BEEF-vdW run on BiO2 (C2/c, #15) finished: unit cell volume = 364.3 Å³, number of atoms in the cell = 24
r²SCAN run on cubic BaSnO3 finished: unit cell volume = 70.50 Å³, number of formula units Z = 1
r2SCAN+D3(BJ)-ATM run on HgHfN2 (P3m1) finished: unit cell volume (4 atoms) = 55.80 Å³, volume per atom = 13.95 Å³
GGA-PBEsol run on Zr2SiC (P6_3/mmc, #194) finished: unit cell volume (8 atoms) = 126.3 Å³, volume per atom = 15.78 Å³
r2SCAN+rVV10 run on Pb2Fe4O8·H2O (P1, #1) finished: unit cell volume (Z = 1) = 223.9 Å³
MACE-MPA-0 (machine-learned potential) run on La8Co3Pd (R-3m, #166) finished: unit cell volume (hexagonal axes) = 1107 Å³, number of atoms in the cell = 36, volume per atom = 30.74 Å³
r²SCAN run on Pb3CdNb2O9 (Cm, #8) finished: unit cell volume = 440.4 Å³, number of formula units Z = 2
r²SCAN run on CaIrPtSi2 (P4/nmm, #129) finished: unit cell volume = 169.9 Å³, number of atoms in the cell = 10, volume per atom = 16.99 Å³
r²SCAN run on AlB3As4 (R3m, #160) finished: unit cell volume (hexagonal axes, Z = 3) = 380.5 Å³, volume per atom = 15.85 Å³
SCAN run on Lu3O4At (P4/mmm, #123) finished: unit cell volume (Z = 1) = 137.1 Å³, volume per atom = 17.14 Å³
r2SCAN+rVV10 run on CsK2OsBr8 (P2/m) finished: unit cell volume (12 atoms) = 377.4 Å³
GGA-PBE run on Ir2Sb (Fm-3m, #225) finished: unit cell volume = 223.7 Å³, number of atoms in the cell = 12, volume per atom = 18.64 Å³
r2SCAN+rVV10 run on La3AuN (Ima2) finished: unit cell volume = 508.0 Å³, number of atoms in the cell = 20
GGA-PBEsol run on ZnGa2Se2Te2 (P1, #1) finished: unit cell volume (7 atoms) = 186.0 Å³, volume per atom = 26.57 Å³
GGA-PBEsol run on Co7Ge (Fm-3m, #225) finished: unit cell volume = 340.7 Å³, number of formula units Z = 4, volume per atom = 10.65 Å³
r²SCAN run on ilmenite NaBiO3 finished: unit cell volume (hexagonal axes) = 429.9 Å³, number of atoms in the cell = 30
r²SCAN run on Hf2VIn (P4/mmm, #123) finished: unit cell volume (Z = 1) = 79.88 Å³
HSE run on La4Zn4AsP3 (Imm2, #44) finished: unit cell volume = 510.1 Å³, number of formula units Z = 2
r²SCAN run on VAg4 (C2/m) finished: unit cell volume = 170.2 Å³, number of formula units Z = 2
r²SCAN run on Ir2PtCu2Al3 (Cmm2) finished: unit cell volume (16 atoms) = 216.7 Å³, volume per atom = 13.55 Å³
rev-vdW-DF2 run on AlB4N3P2 (Cm, #8) finished: unit cell volume (20 atoms) = 250.2 Å³
r²SCAN run on Mg2BN2Cl (C2/c, #15) finished: unit cell volume = 357.7 Å³, number of atoms in the cell = 24
HSE06+D3 run on LaAlAs2 (I-42d, #122) finished: unit cell volume = 375.2 Å³, number of atoms in the cell = 16, volume per atom = 23.45 Å³
DFT-LDA run on GaAl2B3P6 (P3m1, #156) finished: unit cell volume (Z = 1) = 184.6 Å³
r2SCAN+rVV10 run on LiZrSe2Cl (P-3m1, #164) finished: unit cell volume (10 atoms) = 234.2 Å³, volume per atom = 23.42 Å³
ωB97X run on kesterite CuAgZnSnS4 finished: unit cell volume (Z = 2) = 351.0 Å³
DFT-LDA run on Sn2Ge5Si (R3m, #160) finished: unit cell volume (hexagonal axes) = 581.7 Å³, number of formula units Z = 3
AM05 run on Zr2GeSiO8 (I-4, #82) finished: unit cell volume = 244.1 Å³, number of formula units Z = 2
r²SCAN run on Y12Ni5Cu2 (Imm2, #44) finished: unit cell volume (Z = 2) = 908.6 Å³, volume per atom = 23.91 Å³
GGA-PBEsol run on Ra2NaAg3Si2S8 (P2) finished: unit cell volume (16 atoms) = 371.4 Å³, volume per atom = 23.21 Å³
r2SCAN+rVV10 run on Ca8CoBi3N3 (P4/mmm, #123) finished: unit cell volume (Z = 1) = 331.2 Å³
EAM (force field) run on Zr3Au (P4/mmm, #123) (remark: doubtful: it relaxed to a cell whose proportions differ from the given one's by over 8%) finished: unit cell volume (4 atoms) = 90.05 Å³, volume per atom = 22.51 Å³